{"formula": "Cs2BaEuI6", "sg": "P21/c", "xc": "DFT-PBE", "cell volume V [Å³]": 1074, "number of formula units Z": 2}
{"formula": "orthorhombic EuF₃", "xc": "RPBE", "remark": "it relaxed far from the starting structure", "volume of the conventional unit cell (Z = 4) [Å³]": 238.6}
{"formula": "tetragonal Hg₄SnSe₄Te", "sg": "I4̄m2", "xc": "DFT (LDA)", "unit cell volume (20 atoms) [Å³]": 615.8}
{"formula": "tetragonal AlCuCo₂", "sg": "P4/mmm", "xc": "PET-OMat-S (machine-learned potential)", "volume of the unit cell (Z = 1) [Å³]": 46.32}
{"formula": "Li2MgSi", "sg": "F-43m", "xc": "PET-OMAD-S (machine-learned potential)", "unit-cell volume (16 atoms) [Å³]": 254.0}
{"formula": "VFe2Zn3", "sg": "P4/mmm", "xc": "DFT (r2SCAN)", "unit cell volume [Å³]": 76.83, "number of atoms in the cell": 6}
{"formula": "In4Al2P3Sb3", "sg": "P3m1", "xc": "PET-OMAD-S (machine-learned potential)", "unit-cell volume (12 atoms) [Å³]": 336.0, "volume per atom [Å³]": 28.00}
{"formula": "tetragonal AlGaIn₂As₄", "sg": "P4̄m2", "xc": "DFT-PBEsol", "conventional cell volume [Å³]": 202.9, "number of formula units Z": 1, "volume per atom [Å³]": 25.36}